First-principles data

According to PET-MAD-S 1.6 (machine-learned potential), RhCu3 in Pmm2 has a volume per atom of 12.2 Å³ per atom.

According to r²SCAN, Hf8C3N2 in C2/m has a bulk modulus B of 183 GPa.